I on Te's site in RuAsTe (space group P21/c) (in the growth that favours it most) was studied in r2SCAN with HSE06 band edges (remark: further charges may be stable), where its ΔH_f (E_F = E_VBM + E_g/2) equals 1.28 eV.